Calculated properties

triclinic Ba4ZrN4 (P-1, No. 2) by r²SCAN -> density-of-states mass of conduction electrons 1.3 m₀, CB effective density of states at room temperature 3.5e+19 cm⁻³, energy separation to the next conduction band 0.30 eV, valence-band hole effective mass 1.4 m₀, hole density-of-states effective mass 1.5 m₀, N_v at room temperature 4.5e+19 cm⁻³
cubic Ra2YBiO6 (Fm-3m, No. 225) by r²SCAN -> density-of-states mass of conduction electrons 0.75 m₀, CB effective density of states at room temperature 1.6e+19 cm⁻³, energy separation to the next conduction band 3.14 eV, valence-band hole effective mass 2.4 m₀, hole density-of-states effective mass 9.6 m₀, N_v at room temperature 7.4e+20 cm⁻³